Computed values

[DFT (r2SCAN)] ZnAs4 (P21/c): Zn 3d projected DOS at the Fermi level (states/eV per Zn atom) = 0.002, As 4s projected DOS at the Fermi level (states/eV per As atom) = 0.002, As 4p projected DOS at the Fermi level (states/eV per As atom) = 0.030
[DFT (r2SCAN)] TbIrSi (Pnma, no. 62): Tb 5d projected DOS at the Fermi level (states/eV per Tb atom) = 0.41, Ir 5d projected DOS at the Fermi level (states/eV per Ir atom) = 0.32, Si 3p projected DOS at the Fermi level (states/eV per Si atom) = 0.23
[DFT (r2SCAN)] Hf₃Zr₃Sn₂ (Pmmm, no. 47): Hf 5d projected DOS at the Fermi level (states/eV per Hf atom) = 0.75, Zr 4d projected DOS at the Fermi level (states/eV per Zr atom) = 1.05, Sn 5s projected DOS at the Fermi level (states/eV per Sn atom) = 0.016, Sn 5p projected DOS at the Fermi level (states/eV per Sn atom) = 0.29
[DFT (r2SCAN)] Zr₂MnIr₄Si₃ (P4̄m2, no. 115): Zr 4d projected DOS at the Fermi level (states/eV per Zr atom) = 0.89, Mn 3d projected DOS at the Fermi level (states/eV per Mn atom) = 0.42, Ir 5d projected DOS at the Fermi level (states/eV per Ir atom) = 0.26, Si 3p projected DOS at the Fermi level (states/eV per Si atom) = 0.28
[DFT (r2SCAN)] Au3ZnAl (Cmcm): Au 5d projected DOS at the Fermi level (states/eV per Au atom) = 0.065, Zn 3d projected DOS at the Fermi level (states/eV per Zn atom) = 0.006, Al 3p projected DOS at the Fermi level (states/eV per Al atom) = 0.30
[DFT (r2SCAN)] In15Bi (P-6m2): In 5s projected DOS at the Fermi level (states/eV per In atom) = 0.13, In 5p projected DOS at the Fermi level (states/eV per In atom) = 0.33, Bi 6s projected DOS at the Fermi level (states/eV per Bi atom) = 0.038, Bi 6p projected DOS at the Fermi level (states/eV per Bi atom) = 0.56
[DFT (r2SCAN)] Mg₂Rh₃In₃ (Immm, no. 71): Rh 4d projected DOS at the Fermi level (states/eV per Rh atom) = 0.43, In 5s projected DOS at the Fermi level (states/eV per In atom) = 0.052, In 5p projected DOS at the Fermi level (states/eV per In atom) = 0.24
[DFT (r2SCAN)] CuHf₄N₃ (R3̄m, no. 166): Cu 3d projected DOS at the Fermi level (states/eV per Cu atom) = 0.053, Hf 5d projected DOS at the Fermi level (states/eV per Hf atom) = 0.35, N 2p projected DOS at the Fermi level (states/eV per N atom) = 0.090
[r2SCAN+rVV10] Au₂PoS (Cm, no. 8): Au 5d projected DOS at the Fermi level (states/eV per Au atom) = 0.054, Po 6p projected DOS at the Fermi level (states/eV per Po atom) = 0.23, S 3p projected DOS at the Fermi level (states/eV per S atom) = 0.15
[DFT (r2SCAN)] YFe₉Al₂ (P4/mbm, no. 127): Y 4d projected DOS at the Fermi level (states/eV per Y atom) = 0.55, Fe 3d projected DOS at the Fermi level (states/eV per Fe atom) = 0.64, Al 3p projected DOS at the Fermi level (states/eV per Al atom) = 0.25
[DFT (r2SCAN)] Zr₄GeP₂ (Cmcm, no. 63): Zr 4d projected DOS at the Fermi level (states/eV per Zr atom) = 0.48, Ge 4s projected DOS at the Fermi level (states/eV per Ge atom) = 0.004, Ge 4p projected DOS at the Fermi level (states/eV per Ge atom) = 0.052, P 3p projected DOS at the Fermi level (states/eV per P atom) = 0.053
[DFT (r2SCAN)] Ba₅PdAu₂O (Cmc2₁, no. 36): Ba 5d projected DOS at the Fermi level (states/eV per Ba atom) = 0.48, Pd 4d projected DOS at the Fermi level (states/eV per Pd atom) = 0.038, Au 5d projected DOS at the Fermi level (states/eV per Au atom) = 0.019, O 2p projected DOS at the Fermi level (states/eV per O atom) = 0.042